Cd3ZnS3Se (P3m1) by r2SCAN meta-GGA => lowest q = 0 optical phonon frequency ν_opt (minus sign if imaginary) 29.75 cm-1, mean κ_lat (T = 300 K) 5.137 W/m-K, phonon thermal conductivity κ_ph in the plane normal to c at 300 K 5.542 W/m-K, c-axis phonon thermal conductivity κ_ph at T = 300 K 4.327 W/m-K, directionally averaged lattice thermal conductivity at 300 K without isotope scattering 5.262 W/m-K
NiNbP2 (P63/mmc) by HSE06 hybrid DFT => lowest q = 0 optical phonon frequency ν_opt (minus sign if imaginary) 128.3 cm-1
MgHg4S4Se (#160), (0001)-plane biaxial strain: +1.6%, cell clamped out of plane by GGA-PBEsol => lowest q = 0 optical phonon frequency ν_opt (minus sign if imaginary) 19.98 cm-1
CaLaCuGa (#216) by vdW-DF-C09 => lowest q = 0 optical phonon frequency ν_opt (minus sign if imaginary) 96.68 cm-1
HfPd2In (#123), uniaxially strained by +1.5% along [100], zero transverse strain by GGA-PBEsol => lowest q = 0 optical phonon frequency ν_opt (minus sign if imaginary) 82.66 cm-1
La4Hg3Ga (#166) by HSE06 hybrid DFT => lowest q = 0 optical phonon frequency ν_opt (minus sign if imaginary) 34.79 cm-1
Mg3Zn2Te5 (#119), cell parameters taken from Cd3Zn2Te5 by PET-MAD-S 1.6 (machine-learned potential) => lowest q = 0 optical phonon frequency ν_opt (minus sign if imaginary) 35.32 cm-1
Rh3NiGa2 (#164), [0001], [11-20] shear strain component = +1.5% by GGA-PBEsol => lowest q = 0 optical phonon frequency ν_opt (minus sign if imaginary) 102.0 cm-1
MoWO5 (Amm2) by r2SCAN meta-GGA => lowest q = 0 optical phonon frequency ν_opt (minus sign if imaginary) 85.76 cm-1
MoVTe4 (#187) by rVV10 => lowest q = 0 optical phonon frequency ν_opt (minus sign if imaginary) 22.14 cm-1
LaAuTe2 (#12) by r2SCAN meta-GGA => lowest q = 0 optical phonon frequency ν_opt (minus sign if imaginary) 21.45 cm-1
Ga4PAs2Sb (#82), uniaxial strain ε = -3% along [110] by HSE06 hybrid DFT => lowest q = 0 optical phonon frequency ν_opt (minus sign if imaginary) 77.72 cm-1
CaF2 (#225), uniaxial strain ε = -1.5% along [111] by r2SCAN meta-GGA => lowest q = 0 optical phonon frequency ν_opt (minus sign if imaginary) 269.9 cm-1, mean κ_lat (T = 300 K) 12.67 W/m-K, phonon thermal conductivity κ_ph in the plane normal to c at 300 K 12.22 W/m-K, c-axis phonon thermal conductivity κ_ph at T = 300 K 13.57 W/m-K, directionally averaged lattice thermal conductivity at 300 K without isotope scattering 12.76 W/m-K [experiment: unstrained CaF2 (cubic, Fm-3m): thermal conductivity = 9.71 W/(m K) (single crystal, 309 K), thermal conductivity = 10 W/(m K); unstrained CaF2 (fluorite, Fm-3m): thermal conductivity = 9.7 W/(m K) (300 K)]
HfRh2Al (Fm-3m) by PET-OMat-S (machine-learned potential) => lowest q = 0 optical phonon frequency ν_opt (minus sign if imaginary) 127.6 cm-1
Ag2CdGeSe3Te (#8) by GGA-PBEsol => lowest q = 0 optical phonon frequency ν_opt (minus sign if imaginary) 25.38 cm-1
Co4N (#221), (001)-plane biaxial strain: +2.4%, cell clamped out of plane by SevenNet-l3i5 (machine-learned potential) => lowest q = 0 optical phonon frequency ν_opt (minus sign if imaginary) 83.45 cm-1